First-principles data

Dy$_3$Ni$_6$Ga$_2$ (Im-3m, no. 229) by r²SCAN (remark: without LO-TO splitting) -> top zone-centre optical mode 265 cm⁻¹
Sn$_7$GeO$_{16}$ (Immm, no. 71) by r²SCAN -> number of 5s electrons per tin atom in filled states 0.6, occupied Sn 5s band centre relative to the VBM -6.78 eV, number of 5p electrons per tin atom in filled states 0.9, occupied Sn 5p band centre relative to the VBM -4.03 eV, number of 4s electrons per germanium atom in filled states 0.7, occupied Ge 4s band centre relative to the VBM -7.81 eV